Simulation summary

## TiWZn4 (F-43m)
PBEsol+DMFT results
electronic specific-heat coefficient γ: 6.060 mJ/(mol K²)

## TiAu2 (I4/mmm), [100] axis strained by +2.4%, remaining dimensions unchanged
PBEsol+DMFT results
electronic specific-heat coefficient γ: 8.172 mJ/(mol K²)

## Sc5RhGa4 (P4/mmm)
PBEsol+DMFT results
electronic specific-heat coefficient γ: 10.56 mJ/(mol K²)

## Fe2Ru9Zn (P4/mmm)
PBEsol+DMFT results
electronic specific-heat coefficient γ: 51.22 mJ/(mol K²)

## HfNb2Sn (P21/m)
PBEsol+DMFT results
electronic specific-heat coefficient γ: 9.816 mJ/(mol K²)

## Ru4NiAl5 (P4/mmm)
PBEsol+DMFT results
electronic specific-heat coefficient γ: 17.58 mJ/(mol K²)

## Nb2RhAl3 (P63/mmc)
PBEsol+DMFT results
electronic specific-heat coefficient γ: 12.186 mJ/(mol K²)

## Ir4Co(110) (I4/m), 8.4 Å thick layer
PBEsol+DMFT results
electronic specific-heat coefficient γ: 29.455 mJ/(mol K²)

## Ta3Ni (Pm-3n), same cell size and shape as Ta3Pd
PBEsol+DMFT results
electronic specific-heat coefficient γ: 8.492 mJ/(mol K²)

## VN (P-62m)
PBEsol+DMFT results
electronic specific-heat coefficient γ: 1.548 mJ/(mol K²)
lab value: VN (B1, Fm-3m): Sommerfeld coefficient = 8.6 mJ/(mol K²) (low-temperature specific heat)

## MoNiAu2 (P4mm)
PBEsol+DMFT results
electronic specific-heat coefficient γ: 8.428 mJ/(mol K²)

## PdNiAgIn2 (P3m1), at 8 GPa
PBEsol+DMFT results
electronic specific-heat coefficient γ: 6.495 mJ/(mol K²)

## BaNi (P63/mmc)
PBEsol+DMFT results
remark: doubtful: the k-mesh, or the interpolation on it, may be too coarse
electronic specific-heat coefficient γ: 3.622 mJ/(mol K²)

## ordered ScZr0.5Ti0.5Ag4 (I4/mmm)
PBEsol+DMFT results
electronic specific-heat coefficient γ: 20.676 mJ/(mol K²)

## L10 PtPd (P4/mmm)
PBEsol+DMFT results
electronic specific-heat coefficient γ: 5.718 mJ/(mol K²)

## Mo4CuGa (I422), same cell size and shape as Ta4CuGa
PBEsol+DMFT results
electronic specific-heat coefficient γ: 9.594 mJ/(mol K²)